{"formula": "Ca₂CmSbO₆", "sg": "Pc", "xc": "DFT (r2SCAN)", "m_e* (24° from [101]) [m_e]": 0.65, "electron mass parallel to the b-axis [m_e]": 0.68, "m_e* (12° from [10−1]) [m_e]": 0.69}
{"formula": "CuF₆PdSr", "sg": "P312", "xc": "DFT (r2SCAN)", "conduction-band effective mass parallel to the ab plane [m_e]": 38, "electron m* (∥ c) [m_e]": 45}
{"formula": "Ba₃Bi₂CaO₉", "sg": "Immm", "xc": "DFT (r2SCAN)", "electron effective mass along the a axis [m_e]": 0.42, "electron mass parallel to the b-axis [m_e]": 0.50, "electron m* (∥ c) [m_e]": 0.58}
{"formula": "CrO₆RbRe", "sg": "C2", "xc": "r²SCAN+U", "m_e* (⊥ bc) [m_e]": 3.6, "electron mass parallel to the b-axis [m_e]": 4.5}
{"formula": "Ba₆N₂Te₃", "sg": "R-3c", "xc": "r²SCAN+rVV10", "conduction-band effective mass parallel to the ab plane [m_e]": 1.9, "electron m* (∥ c) [m_e]": 0.48}
{"formula": "CsKMgH4", "sg": "Cmcm", "xc": "DFT (r2SCAN)", "electron effective mass along the a axis [m_e]": 0.61, "electron m* (∥ c) [m_e]": 0.66, "electron mass parallel to the b-axis [m_e]": 1.2}
{"formula": "Cl₅KLiPu", "sg": "C2/c", "xc": "r²SCAN+rVV10", "electron m* (∥ c) [m_e]": 8.5}
{"formula": "K₄MgSn₂Zn", "sg": "C2/m", "xc": "DFT (r2SCAN)", "effective electron mass along c* [m_e]": 0.30, "electron mass parallel to the b-axis [m_e]": 0.86, "electron effective mass along the a axis [m_e]": 1.7}
{"formula": "Ba₂H₆Mg", "sg": "P-3m1", "xc": "DFT (r2SCAN)", "conduction-band effective mass parallel to the ab plane [m_e]": 0.80, "electron m* (∥ c) [m_e]": 0.21}
{"formula": "F₆Na₂Re", "sg": "P4₂/mnm", "xc": "DFT (r2SCAN)", "conduction-band effective mass parallel to the ab plane [m_e]": 49, "electron m* (∥ c) [m_e]": 37}
{"formula": "CuGa₅Te₈", "sg": "C2", "xc": "r²SCAN+rVV10", "m_e* (19° from [001]) [m_e]": 0.22, "conduction-band effective mass normal to that direction [m_e]": 0.21}
{"formula": "C₁₄H₃₂I₄P₂Se₂", "sg": "P-1", "xc": "r²SCAN+rVV10", "m_e* (6° from [101]) [m_e]": 3.8, "electron effective mass m* along a direction tilted 9° from the reciprocal axis b* [m_e]": 37}